Computed values

cubic LaZn in Pm-3m was studied in r²SCAN, where its unit cell volume (2 atoms) equals 52.96 Å³ and its volume per atom equals 26.48 Å³.